DFT results

Ga2Fe6B in #189 by DFT (r2SCAN) → log moment slope with log volume 0.56, hydrostatic bulk modulus 161 GPa
PdZnSr3O6 in #167 by DFT (r2SCAN) → formation energy -2.2 eV/atom